Simulation summary

* TaKTe2 (R3m, no. 160): r²SCAN+rVV10 unit cell volume (hexagonal axes, Z = 3) 331.0 Å³
* SnCdSe2 (P4/mmm, no. 123): vdW-DF2 unit cell volume (4 atoms) 115.2 Å³
* Pd2Rh4Co (R-3m, no. 166): DFT-PBEsol volume of the unit cell (hexagonal axes) 282.0 Å³, number of formula units Z 3, volume per atom 13.43 Å³
* Al2Ba4NaB8O18Br3 (P42nm, no. 102): DFT-r2SCAN volume of the unit cell 1028 Å³, number of atoms in the cell 72
* Ni2InBi (Pmn21): DFT-PBE unit cell volume (Z = 2) 142.9 Å³
* C14H13N3O8 (P-1, no. 2): r²SCAN+rVV10 volume of the conventional unit cell 665.0 Å³, number of atoms in the cell 76
* In8Sc7CdTe16 (C2/m, no. 12): r²SCAN+rVV10 unit-cell volume 1917 Å³, number of formula units Z 2
* Cs3H2F (Immm, no. 71): PET-MAD-S 1.6 (machine-learned potential) volume of the unit cell (12 atoms) 360.8 Å³
* TlPO3 (Pnma, no. 62): r²SCAN+rVV10 volume of the conventional unit cell 318.8 Å³, number of formula units Z 4
* kalsilite (AlKSiO4) (P63, no. 173): DFT-r2SCAN volume of the unit cell (Z = 2) 201.5 Å³
* CdPbSeTe (R3m, no. 160): RPBE cell volume V (hexagonal axes) 364.3 Å³, number of formula units Z 3
* Co4BaN2 (Immm, no. 71): DFT-r2SCAN volume of the conventional unit cell (Z = 2) 272.7 Å³
* InAlSb2 (P-4m2): DFT-PBE cell volume 131.4 Å³, number of atoms in the cell 4
* GaHg2CuS4 (I-4, no. 82): DFT (LDA) unit-cell volume (16 atoms) 336.3 Å³
* Sc7CuS6 (R-3, no. 148): DFT-r2SCAN cell volume (hexagonal axes) 749.3 Å³, number of atoms in the cell 42
* SnHfSr2O6 (P4/mmm, no. 123): SevenNet-0 (machine-learned potential) volume of the unit cell 140.5 Å³, number of atoms in the cell 10, volume per atom 14.05 Å³
* ZnPS3 (R-3): MACE-MPA-0+D3(BJ) (machine-learned potential) unit cell volume (hexagonal axes, Z = 6) 583.7 Å³
* Ba2ZnWO6 (Fm-3m): DFT-r2SCAN cell volume V 538.9 Å³, number of formula units Z 4
* tetragonal SiS2 (I-42d): DFT-PBEsol unit cell volume (Z = 4) 260.5 Å³, volume per atom 21.71 Å³
* Pb3Hg3SeS5 (Cm): DFT-r2SCAN unit-cell volume (Z = 2) 671.6 Å³
* PtFrH2 (Cmcm, no. 63): DFT-HSE06 unit cell volume (Z = 4) 386.1 Å³, volume per atom 24.13 Å³
* ZrTaN2 (R-3m): DFT-r2SCAN conventional cell volume (hexagonal axes, Z = 3) 135.1 Å³
* RhCdTlI6 (P312, no. 149): r²SCAN-L unit-cell volume 357.4 Å³, number of atoms in the cell 9, volume per atom 39.71 Å³
* NbTaC (P-1, no. 2): DFT-PBEsol volume of the unit cell 82.30 Å³, number of atoms in the cell 6
* Hg6CdZn3S4Te6 (Pm, no. 6): SG4 unit cell volume 572.7 Å³, number of atoms in the cell 20, volume per atom 28.63 Å³
* WCu5 (R32): DFT (LDA) unit cell volume (hexagonal axes, Z = 3) 213.5 Å³, volume per atom 11.86 Å³
* tetragonal Fe2BaAs2 (I4/mmm, no. 139): PET-OMat-S (machine-learned potential) conventional cell volume (10 atoms) 201.4 Å³
* MgAl2Se2S2 (R-3m): DFT-r2SCAN unit cell volume (hexagonal axes) 484.9 Å³, number of atoms in the cell 21, volume per atom 23.09 Å³
* VCuRb2S4 (Fddd, no. 70): PBE+U volume of the conventional unit cell 1795 Å³, number of formula units Z 8, volume per atom 28.05 Å³
* full-Heusler SnCo2Mn: SevenNet-l3i5 (machine-learned potential) cell volume (Z = 4) 215.0 Å³, volume per atom 13.44 Å³
* AlSbP2Cl2 (P2/m, no. 10): DFT-PBEsol cell volume V 131.5 Å³, number of atoms in the cell 6, volume per atom 21.91 Å³
* Ti13S24 (P-1): DFT-r2SCAN conventional cell volume 712.6 Å³, number of formula units Z 1, volume per atom 19.26 Å³